We ran r2SCAN+rVV10 on BiCdInS4 (bismuth cadmium indium sulfide) (#74) and found that its m_h* along c is 1.1 mₑ, its hole effective mass along the a axis is 1.3 mₑ and its hole mass along the b-axis is 1.7 mₑ.
When Na2ZnSnSe4 (sodium zinc tin selenide) (#121) is calculated with r2SCAN, the electronic contribution to the dielectric constant from r2SCAN is 6.14.